Simulation summary

1. RuAsTe in P2$_1$/c, tellurium vacancy ($\mathrm{V_{Te}}$): r²SCAN with HSE06 band edges (remark: further charges may be stable) E$_{ZPL}$ (electron capture, initial charge +1) 0.87 eV, reorganisation energy λ for electron capture by a centre of charge +1 0.08 eV, PL peak position for radiative electron capture by the +1 charge state 0.79 eV, PL band width W(300 K) for electron capture by the +1 state 0.16 eV
2. MoCo$_2$Rh in Cmcm: r2SCAN average volume of molybdenum atoms by Bader partitioning 12.9 Å^3, average volume of cobalt atoms by Bader partitioning 10.9 Å^3, average volume of rhodium atoms by Bader partitioning 15.3 Å^3
3. gray tin (Sn): HSE06+SOC carrier concentration n = p in the undoped material at 300 K 1.9e+18 cm^-3, carrier concentration n = p in the undoped material at 600 K 9.2e+18 cm^-3, carrier concentration n = p in the undoped material at 900 K 2.1e+19 cm^-3
4. Mn$_2$ZrSnO$_6$ in R3, at 300 K: r²SCAN+U cubic force at classical thermal amplitudes (% of harmonic) 15, percent 4-phonon contribution to τ⁻¹ of heat-carrying phonons 8, percentage contribution of tunneling to thermal conductivity 6
5. Sc$_2$FeGaC in P4/mmm: HSE06 E$_f$ -0.27 eV atom⁻¹
6. NiSb2F8 in C2/c: r²SCAN+U average spin moment m$_s$ per Ni site including the moments it induces 2 μB
7. U$_3$TaC$_4$ in P2/c: r2SCAN distance between the nearest tantalum and carbon atoms 2.26 angstrom, distance between the nearest uranium and carbon atoms 2.37 angstrom
8. RhPdCuAl in F-43m, +2% biaxial strain in the (111) plane: r2SCAN atomic volume 13.6 Å³ per atom